DFT results

compound & symmetry & method & formation energy [eV per atom] \\
\hline
HgLiPtV & F$\bar{4}$3m, #216 & GGA-PBEsol & -0.16 \\